Q: What does r2SCAN+rVV10 give for La2Se3 in Pnma?
A: The rms atomic displacement of lanthanum per Cartesian direction at 0 K is 0.036 angstrom and the rms atomic displacement of selenium per Cartesian direction at 0 K is 0.043 angstrom.

Q: What does DFT-r2SCAN give for Ba2Y(BO3)2Cl in P21/m?
A: The rms atomic displacement of barium per Cartesian direction at 0 K is 0.039 angstrom, the rms atomic displacement of yttrium per Cartesian direction at 0 K is 0.035 angstrom, the rms atomic displacement of boron per Cartesian direction at 0 K is 0.053 angstrom, the rms atomic displacement of oxygen per Cartesian direction at 0 K is 0.062 angstrom and the rms atomic displacement of chlorine per Cartesian direction at 0 K is 0.066 angstrom.

Task: estimate the DFT-r2SCAN result for Mg4Ir7As6 in Im-3m.
Answer: rms atomic displacement of magnesium per Cartesian direction at 0 K 0.061 angstrom, rms atomic displacement of iridium per Cartesian direction at 0 K 0.031 angstrom and rms atomic displacement of arsenic per Cartesian direction at 0 K 0.036 angstrom

Task: estimate the r2SCAN+rVV10 result for Sr2ZnP2 in Ibam.
Answer: rms atomic displacement of strontium per Cartesian direction at 0 K 0.044 angstrom, rms atomic displacement of zinc per Cartesian direction at 0 K 0.046 angstrom and rms atomic displacement of phosphorus per Cartesian direction at 0 K 0.053 angstrom